Computed values

Ca2PdIn6 (P-3m1) was studied in DFT (r2SCAN), where its shear elastic modulus equals 14.7 GPa, its Young's modulus equals 40.6 GPa, its transverse contraction ratio equals 0.38, its ρ_calc equals 6.50 g/cm³, its bulk modulus B equals 54.1 GPa and its universal elastic anisotropy index equals 1.0.